DFT results

Formula  Space group  Method  Result
ZnIn2Se4  I-4  PET-OMAD-S (machine-learned potential)  conventional cell volume (Z = 2) 370.4 Å³
Ca2HfZrO6 (calcium hafnium zirconium oxide)  Fm-3m, cubic  DFT (PBEsol)  conventional cell volume 546.1 Å³; number of formula units Z 4; volume per atom 13.65 Å³